AgCu2AsTe4 (space group I-42m); r2SCAN+rVV10 (remark: without LO-TO splitting); highest phonon wavenumber at q = 0 (without LO–TO splitting): 200 cm^-1
Pt2AgGa (space group P4/mmm, tetragonal), wavelength: 633, thickness: 10; r2SCAN, from the optical spectrum; Drude plasma frequency: 6.91 eV
defect chalcopyrite ZnGa2S4 (space group I-4, tetragonal), zinc-site vacancy, in the growth that favours it most; r2SCAN with HSE06 band edges (remark: further charges may be stable); charge-state +4 formation energy (EF at the VB maximum): 0.68 eV; charge-state +2 formation energy (EF at the VB maximum): 1.10 eV; charge-state -1 formation energy (EF at the VB maximum): 3.06 eV; charge-state -2 formation energy (EF at the VB maximum): 4.49 eV
NbSiO4 (space group I4_1/amd, tetragonal), at 600 K; r2SCAN; lattice contribution to the thermal conductivity parallel to a: 8.4 W m⁻¹ K⁻¹; κph ∥ b: 8.4 W m⁻¹ K⁻¹; LTC along the c-axis: 13 W m⁻¹ K⁻¹